Calculated properties

crystal; symmetry; theory; electron effective mass for density of states calculations [m0]; 300 K effective density of conduction-band states N_C [cm^-3]; energy separation between the two lowest conduction bands [eV]; effective mass (holes) [m0]; valence-band density-of-states effective mass [m0]; valence-band effective DOS at 300 K [cm^-3]
tetragonal Ag4GeO5; I4; r²SCAN; 0.52; 9.4e+18; 0.57; 1.3; 8.3; 6e+20